When Mg1 O3 Sn1 in Cmcm, orthorhombic is calculated with r2SCAN meta-GGA, the unit cell volume is 216.3 Å³ and the number of atoms in the cell is 20.
When rock-salt RbCl in Fm-3m is calculated with PET-OMAD-S (machine-learned potential), the unit cell volume is 280.1 Å³ and the number of atoms in the cell is 8.